Simulation summary

crystal	symmetry	system	method	remark	result	experiment
CaNdNi4P4	P4/mmm, tetragonal	-	DFT (r2SCAN)	-	formation energy -0.99 eV per atom	-
glassy Y2O3	-	substitutional Co on the Y site	hybrid DFT (HSE06)	this method missed its lab check; a learned potential made the glass; only 2 of 5 sites gave a value	standard deviation over sites of the vertical level above valence band (charge 0 to +1) 0.07 eV; standard deviation over sites of the vertical level above valence band (charge -1 to -2) 0.01 eV	-
Ti4MoGa3	I4/mmm, tetragonal	-	DFT (r2SCAN)	-	elastic constant (C11) 245 GPa; elastic constant (C12) 50.6 GPa; elastic constant (C13) 132 GPa; elastic constant (C33) 173 GPa; elastic constant (C44) 99.5 GPa; elastic constant (C66) 16.5 GPa	-
Na2AuBr	Fm-3m, cubic	-	DFT (r2SCAN)	-	volume 24.4 Å³ per atom	-
cubic boron monoarsenide	-	positive charge carriers (holes)	r2SCAN + spin-orbit coupling	-	highest power factor over relaxation time (with a coefficient of at least 100 microvolt per K, 300 K) 7.4 ×10¹⁰ W/(m K² s); highest power factor over relaxation time (with a coefficient of at least 100 microvolt per K, 600 K) 30 ×10¹⁰ W/(m K² s)	-
zirconium chloronitride	R-3m, rhombohedral	-	r2SCAN+rVV10	-	rms displacement along one axis at 298 K (Zr) 0.067 Å; rms displacement along one axis at 298 K (N) 0.074 Å; rms displacement along one axis at 298 K (Cl) 0.092 Å	-
SrTi2C2	I4/mmm, tetragonal	constrained to the SrMn2C2 lattice	hybrid DFT (HSE06)	-	lowest optical phonon at the zone centre (negative if imaginary) 102.1 cm⁻¹	-
TlAg2(CO3)2	P-1	-	DFT (r2SCAN)	-	net magnetic moment 0.00 μB per atom	-
2H-WTe2	P63/mmc	-	hybrid DFT (HSE06)	-	calculated band gap 1.24 eV	WTe2 (1T', 6-layer polytype): band gap = 0.06 eV (quantum spin Hall monolayer on bilayer graphene/6H-SiC, scanning tunneling spectroscopy)
Pb2TiO(SeO3)2ClF	P21, monoclinic	-	r2SCAN+rVV10	-	net magnetic moment 0.00 μB per atom	-
a-Al0.8Zr0.2O1.37N0.15/GaN insulator-semiconductor interface	-	-	dielectric-dependent PBE0	a learned potential made the glass	calculated insulator gap 6.147 eV	-
CsTaOI3Br	P1, triclinic	-	SevenNet-l3i5+D3(BJ) (machine-learned potential)	-	shear modulus (Hill average) 8.93 GPa; Young's modulus (Hill average) 22.58 GPa; Poisson's ratio (Hill average) 0.264	-
InGa2AlP4	P-4m2, tetragonal	+1% equibiaxial strain in (001), other strain components zero	hybrid DFT (HSE06)	-	calculated smallest direct gap 2.188 eV	-
NbW2Se2S4	R3m	-	r2SCAN+rVV10	-	log moment slope with log volume 0.99; hydrostatic bulk modulus 40.2 GPa	-
Rb2MnCl4	I4/mmm	(110) surface, ending in half a plane of Cl over Rb2MnCl2	r2SCAN+U+rVV10	-	filled surface states above valence top 0.27 eV; tensile surface stress averaged over directions 0.2 N/m	-
V5In	Cmmm, orthorhombic	-	DFT (r2SCAN)	-	electron-phonon coupling constant λ 0.488; electrons' mean free path at 300 K 2.882 nm	-
Y2InSn2	P4/mbm, tetragonal	-	DFT (r2SCAN)	-	wavelength (dip in reflectance) 600 nm; reflectance (dip in reflectance) 50 %	-
La3Al2Ge4	C2/m, monoclinic	-	DFT (r2SCAN)	-	elastic constant (C11) 115 GPa; elastic constant (C12) 68.9 GPa; elastic constant (C13) 24.5 GPa; elastic constant (C22) 110 GPa; elastic constant (C23) 57.2 GPa; elastic constant (C33) 121 GPa	-
K6ZnCdH10	I-42m, tetragonal	under biaxial strain of -1% in the (001) plane	PET-OMat-S (machine-learned potential)	-	volume 18.4 Å³ per atom	-
Mg6SeS5	C2/m, monoclinic	S vacancy, Wyckoff position 4g (0, 0.33, 0)	DD-RSH-CAM	further charges may be stable	transition level above valence band (+2/+1) 2.63 eV; transition level below conduction band (+2/+1) 1.50 eV; transition level above valence band (+1/0) 2.91 eV; transition level below conduction band (+1/0) 1.23 eV	-
(100) strontium orthovanadate surface	C2, monoclinic	8.7-Å-thick slab	DFT (PBEsol)	-	mean distance to the nearest neighbour 1.879 Å; distance between the film's outermost nuclei 8.883 Å; shortest distance between two atoms 1.671 Å	-
La2Pd3ZnGe4	P-4m2, tetragonal	-	DFT (r2SCAN)	-	unscreened plasma energy of free electrons 4.60 eV; least unscreened plasma energy over polarisations 3.20 eV; lowest plasmon 13.42 eV; sunlight absorbed by an opaque piece 43 %; daylight through a 10 nm film 30 %; width of hyperbolic range 0.00 eV	-
(100) Cd2Sn2As3P surface	C2, monoclinic	half a layer of As termination above CdSn	r2SCAN+rVV10	-	outer atoms move out from slab middle (As) 0.10 Å	-
MnPd3Ag2	Cmmm, orthorhombic	-	DFT (r2SCAN)	-	mean Bader basin volume (Mn) 11.1 Å³; mean Bader basin volume (Pd) 17.0 Å³; mean Bader basin volume (Ag) 15.8 Å³	-
KCuMnSe3	P21/m	-	DFT (r2SCAN)	-	states at the Fermi level per eV per atom of its element (Cu 3d) 0.28; states at the Fermi level per eV per atom of its element (Mn 3d) 0.43; states at the Fermi level per eV per atom of its element (Se 4p) 0.50	-
BiGaO3	Cmc21, orthorhombic	-	r2SCAN+rVV10	-	formation energy -1.73 eV per atom	-
Cd6S3Se2Te	R3m, rhombohedral	-	Stillinger-Weber (force field)	-	lowest optical phonon at the zone centre (negative if imaginary) 34.80 cm⁻¹	-
Y3UO7	Cmcm	-	r2SCAN+U	-	mean electron effective mass 4.20 electron masses	-
Ba2AlV2F11	P32, trigonal	-	r2SCAN+U	-	elastic constant (C11) 109 GPa; elastic constant (C12) 49.2 GPa; elastic constant (C13) 45.0 GPa; elastic constant (C33) 56.9 GPa; elastic constant (C44) 24.0 GPa; elastic constant (C14) -4.6 GPa	-
CsKNa2Se2	P4mm, tetragonal	-	MS0	-	calculated smallest direct gap 2.735 eV	-
orthorhombic Y2TiO5	-	native Ti interstitial	r2SCAN with HSE06 band edges	further charges may be stable	zero phonon line (electron capture at charge +4) 2.64 eV; relaxation energy (electron capture at charge +4) 0.93 eV; mean phonon energy (electron capture at charge +4) 65 meV; lower bound on the Huang Rhys factor (electron capture at charge +4) 14.4; classical barrier to nonradiative capture (electron capture at charge +4) 0.78 eV; emission peak if radiative (electron capture at charge +4) 1.71 eV	-
Ga3Sn	I4/mmm, tetragonal	119Sn Mössbauer spectrum	DFT (r2SCAN)	-	isomer shift against CaSnO3 or SnO2 (Sn) 2.61 mm/s; quadrupole splitting (Sn) -0.65 mm/s; field gradient Vzz (Sn) 7.83 ×10²¹ V/m²; field gradient's asymmetry (Sn) 0.00	-